Simulation summary

[SevenNet-l3i5 (machine-learned potential)] Zn4InScO7 (P63/mmc): unit cell volume = 334.5 Å³, number of atoms in the cell = 26, volume per atom = 12.86 Å³
[DFT-r2SCAN] In2SiF6 (P-3m1): unit cell volume (Z = 1) = 139.2 Å³
[DFT-PBE] Pb2S6O6(SO4) (C2): unit cell volume (Z = 2) = 750.9 Å³
[DFT-PBE] CaZnOS (P63mc): unit cell volume (8 atoms) = 141.7 Å³
[DFT-r2SCAN] Ca2Au2In (P4/mbm): unit cell volume = 243.0 Å³, number of atoms in the cell = 10, volume per atom = 24.30 Å³
[r2SCAN+rVV10] ZrSeS2 (P21/m): unit cell volume (Z = 2) = 173.4 Å³
[PET-OMat-S (machine-learned potential)] Y3SbAsSe (C2): unit cell volume (Z = 2) = 315.1 Å³, volume per atom = 26.26 Å³
[PET-OMAD-S (machine-learned potential)] Ga4B4As6BiSb (Pm): unit cell volume = 310.2 Å³, number of atoms in the cell = 16
[DFT-r2SCAN] Sc6CdZnN2 (Fm-3m): unit cell volume (40 atoms) = 691.6 Å³, volume per atom = 17.29 Å³
[Stillinger-Weber (force field)] Hg7S2Se2Te3 (R3m): unit cell volume (hexagonal axes) = 1235 Å³, number of atoms in the cell = 42
[DFT-r2SCAN] Ni2CoS6 (P21/c): unit cell volume (36 atoms) = 536.8 Å³
[DFT-PBEsol] RhAl3 (Pnma): unit cell volume = 249.6 Å³, number of formula units Z = 4
[r2SCAN-L] Mg3Hf2TiPd6 (Cmmm): unit cell volume = 409.3 Å³, number of atoms in the cell = 24
[DFT-r2SCAN] Ga2AlB3 (P63/mmc): unit cell volume (12 atoms) = 138.5 Å³, volume per atom = 11.54 Å³
[DFT-PBEsol] YScSb2 (P4/mmm): unit cell volume = 106.9 Å³, number of formula units Z = 1
[rev-vdW-DF2] SnMo3SSe7 (Pm): unit cell volume = 259.3 Å³, number of formula units Z = 1
[DFT-r2SCAN] YTiN2 (P4/n): unit cell volume (80 atoms) = 996.0 Å³
[DFT-r2SCAN] Sc3NbH8 (Pm-3m): unit cell volume = 103.3 Å³, number of atoms in the cell = 12
[BEEF-vdW] In4N2AsSb (Pmm2): unit cell volume = 191.0 Å³, number of formula units Z = 1
[DFT-r2SCAN] CoPt2Se4 (Fd-3m): unit cell volume = 1116 Å³, number of atoms in the cell = 56
[DFT-r2SCAN] Ru7IrO16 (Immm): unit cell volume = 503.5 Å³, number of formula units Z = 2
[r2SCAN+rVV10] chalcopyrite magnesium silicon arsenide: unit cell volume (Z = 4) = 371.0 Å³, volume per atom = 23.19 Å³
[DFT (LDA)] ordered InP0.25As0.75 (Amm2): unit cell volume = 424.6 Å³, number of atoms in the cell = 16
[MACE-MPA-0 (machine-learned potential)] LiAlTi2O6 (Pmm2) (remark: doubtful: it relaxed to a cell whose proportions differ from the given one's by over 8%): unit cell volume (Z = 1) = 139.8 Å³